When the (010) facet of Y3Zn4Si4 (Immm, no. 71) (outermost layer Y3Zn4Si4, subsurface Y3Zn4Si4) is calculated with r2SCAN, the tensile surface stress averaged over directions is 1.7 N/m. We ran r2SCAN on the (112) facet of La5Si3 (I4/mcm, no. 140) (outermost layer a half-occupied layer of La, subsurface La) and found that its tensile surface stress averaged over directions is 1.2 N/m. We ran r2SCAN on the (100) facet of Sr21In8Pb7 (Fm-3m, no. 225) (outermost layer Pb, subsurface 4 In) and found that its tensile surface stress averaged over directions is -0.2 N/m. When the (100) facet of TlSe-type In0.5Ga0.5Te (I4/mcm, no. 140) (outermost layer Te, subsurface InGa) is calculated with r2SCAN+rVV10, the tensile surface stress averaged over directions is 0.3 N/m. When the (0001) facet of Sr3MnN3 (P63/m, no. 176) (outermost layer Sr3MnN3, subsurface Sr3MnN3) is calculated with r2SCAN, the tensile surface stress averaged over directions is 0.6 N/m. When the (100) facet of MnNi2Al3 (P4/mmm, no. 123) (outermost layer a half-occupied layer of MnNi2, subsurface 3 Al) is calculated with r2SCAN, the tensile surface stress averaged over directions is 1.9 N/m. When the (001) facet of Ruddlesden-Popper K3Zn2F7 (outermost layer F, subsurface K) is calculated with r2SCAN, the tensile surface stress averaged over directions is 0.3 N/m. When the (101) facet of SrPd2As2 (I4/mmm, no. 139) (outermost layer a half-occupied layer of Sr, subsurface Pd) is calculated with r2SCAN, the tensile surface stress averaged over directions is 0.9 N/m. We ran r2SCAN on the (010) facet of β-zinc molybdenum oxide (outermost layer 2 O, subsurface Zn) and found that its tensile surface stress averaged over directions is 1.0 N/m. When the (100) facet of Pd4Se (P-421c, no. 114) (outermost layer a half-occupied layer of Se, subsurface Pd) is calculated with r2SCAN, the tensile surface stress averaged over directions is 1.3 N/m. We ran r2SCAN on the (10-10) facet of Zr5Pb3O (P63/mcm, no. 193) (outermost layer Pb, subsurface Zr) and found that its tensile surface stress averaged over directions is 3.5 N/m. When the (10-10) surface of ScIr3B2 (P6/mmm) (ending in half a plane of ScIr over B) is calculated with r2SCAN, the tensile surface stress averaged over directions is 0.0 N/m.